Simulation summary

BEEF-vdW predicts that Fe4CoAl5 in P4/mmm has a conventional cell volume (Z = 1) of 118.5 Å³. PET-OMat-S (machine-learned potential) gives Mg2SSe in R-3m a volume of the conventional unit cell (hexagonal axes, 12 atoms) of 232.0 Å³. rev-vdW-DF2 predicts that Sb3AsTe3 in Pm has a volume of the unit cell (14 atoms) of 429.0 Å³. r²SCAN+rVV10 gives Pb3Mg4TiO12 in R3 a conventional cell volume (hexagonal axes, 60 atoms) of 687.6 Å³. MS-B86bl gives Ni2CuIn in I4/mmm a cell volume (8 atoms) of 103.5 Å³. r²SCAN+rVV10 predicts that Fe2TeO6 in P21 has a cell volume of 190.4 Å³ and a number of formula units Z of 2. DFT-PBE predicts that Cs2Mn3Se4 in Ibam has a unit cell volume of 1059 Å³ and a number of atoms in the cell of 36. DFT-r2SCAN gives Pb3Ta4O13 in R3m a unit cell volume (hexagonal axes, Z = 3) of 889.2 Å³. HSE06+D3(BJ) predicts that VNIBr3 in P-1 has a unit-cell volume (Z = 2) of 330.3 Å³ and a volume per atom of 27.52 Å³. DFT-r2SCAN gives Sc2CuZn in Fm-3m a unit cell volume (Z = 4) of 283.7 Å³. revTPSS predicts that HfZr3N4 in R-3m has a unit cell volume (hexagonal axes, 24 atoms) of 285.8 Å³. DFT-HSE06 predicts that In6P5As in C2 has a cell volume V of 627.2 Å³ and a number of atoms in the cell of 24. DFT-r2SCAN predicts that Rb2OTe in Cmc21 has a unit cell volume (Z = 12) of 1529 Å³ and a volume per atom of 31.85 Å³. DFT-r2SCAN predicts that Nb3MoN5 in Cm has a volume of the unit cell (18 atoms) of 200.0 Å³. DFT-r2SCAN gives NiPdSi in P-62m a volume of the conventional unit cell (Z = 3) of 113.4 Å³. rev-vdW-DF2 predicts that SiS2-type BeCl2 has a volume of the unit cell (Z = 4) of 260.7 Å³.